Calculated properties

Q: What does r2SCAN shifted to the HSE06 gap with spin–orbit coupling give for C2H8BiGeNS4 (P2_1, #4)?
A: The refractive index in the long-wavelength limit is 2.37, the clamped-ion dielectric permittivity ε(∞) is 5.60, the optical constant n at 589 nm is 2.61, the Δn(λ → ∞) is 0.096, the refractive-index anisotropy at 589 nm is 0.178 and the optical absorption edge at 1 μm⁻¹ (direct transitions only) is 2.53 eV.

Q: What does hybrid DFT (HSE06) give for Rb3KAu2H6 (P-3m1, #164)?
A: The calculated E_gap is 2.84 eV.

Task: estimate the hybrid DFT (HSE06) result for the (101) surface of CaZnSbF (P4/nmm) (ending in Ca over ZnF, from the bulk band edges).
Answer: E_vac − E_CBM 2.25 eV

Q: What does DFT (r2SCAN) give for NbV6W (Amm2, #38)?
A: The DOS at the Fermi level is 1.27 per eV per atom.

Q: What does DFT (r2SCAN) give for YFeGe (I4/mmm, #139)?
A: The total magnetic moment per atom is 0.69 Bohr magnetons per atom.

Q: What does DFT-PBEsol give for Pb4ZnS4Se (R3m, #160)?
A: The lowest q = 0 optical phonon frequency ν_opt (minus sign if imaginary) is 26.00 cm⁻¹.

Q: What does DFT-PBEsol give for K2TaNbO6 (Cm, #8)?
A: The lowest q = 0 optical phonon frequency ν_opt (minus sign if imaginary) is 78.08 cm⁻¹, the mean electronic dielectric constant ε∞ is 5.515 and the long-wavelength index of refraction (isotropic average) is 2.348.
When KTa0.5Nb0.5O3 (alloy) is measured, the refractive index is 2.275 (film, at 488 nm).

Q: What does hybrid DFT (HSE06) give for ordered Mg0.5Cd0.5S (R-3m, #166)?
A: The calculated direct band gap is 2.62 eV and the bandgap calculated with spin–orbit coupling (SOC) is 2.39 eV.